Compound	Symmetry	Theory	E above hull [meV/atom]	Atomisation energy per atom [eV atom⁻¹]	Mass density [g/cc]	Formation energy per atom including spin-orbit coupling [eV atom⁻¹]
In2UCl4F2	C2/m	r²SCAN+rVV10	71	4.17	4.74	-2.135